formula & space group & method & result \\
\hline
Ca-Mg-Au compound CaMgAu & No. 62 & r²SCAN & Mg–Au nearest-neighbor distance 2.81 Å; Ca–Au nearest-neighbor distance 3.13 Å \\
Mn-Fe-Ga compound MnFe$_{14}$Ga & No. 65 & r²SCAN & Fe–Fe nearest-neighbor distance 2.44 Å; Fe–Ga nearest-neighbor distance 2.50 Å; Mn–Fe nearest-neighbor distance 2.50 Å \\
radium vanadium oxide (RaV$_{2}$O$_{6}$) & No. 21 & r²SCAN & V–O nearest-neighbor distance 1.63 Å; Ra–O nearest-neighbor distance 2.78 Å \\
HfZrPd2Au2In2 & P-4m2 & r²SCAN & Hf–Pd nearest-neighbor distance 2.85 Å; Pd–In nearest-neighbor distance 2.85 Å; Au–In nearest-neighbor distance 2.87 Å; Hf–Au nearest-neighbor distance 2.87 Å; Zr–Au nearest-neighbor distance 2.90 Å \\
La-Co-Rh compound La$_{3}$CoRh & No. 11 & r²SCAN & Co–Co nearest-neighbor distance 2.23 Å; La–Rh nearest-neighbor distance 2.80 Å; La–Co nearest-neighbor distance 2.88 Å \\
Ti10GaSb6 & P-31m & r²SCAN & Ti–Ga nearest-neighbor distance 2.56 Å; Ti–Ti nearest-neighbor distance 2.75 Å; Ti–Sb nearest-neighbor distance 2.76 Å \\
Ca-Rh-Au compound Ca$_{2}$Rh$_{3}$Au & No. 166 & r²SCAN & Rh–Rh nearest-neighbor distance 2.68 Å; Rh–Au nearest-neighbor distance 2.70 Å; Ca–Rh nearest-neighbor distance 3.13 Å \\
CsInMo2O8 & P-3m1 & r²SCAN & Mo–O nearest-neighbor distance 1.72 Å; In–O nearest-neighbor distance 2.13 Å; Cs–O nearest-neighbor distance 3.26 Å \\
Nd$_{3}$CuSiS$_{7}$ & No. 173 & r²SCAN & Si–S nearest-neighbor distance 2.10 Å; Cu–S nearest-neighbor distance 2.25 Å; Nd–S nearest-neighbor distance 2.84 Å \\
Ba-Mg compound Ba$_{6}$Mg$_{23}$ & No. 225 & r²SCAN & Mg–Mg nearest-neighbor distance 3.11 Å; Ba–Mg nearest-neighbor distance 3.66 Å \\
cesium strontium praseodymium bromide (CsSrPrBr$_{6}$) & No. 163 & r2SCAN+rVV10 & Pr–Br nearest-neighbor distance 2.92 Å; Sr–Br nearest-neighbor distance 3.03 Å; Cs–Br nearest-neighbor distance 3.57 Å \\
CsAsP2O8 & #147 & r²SCAN & P–O nearest-neighbor distance 1.48 Å; As–O nearest-neighbor distance 1.82 Å; Cs–O nearest-neighbor distance 3.10 Å \\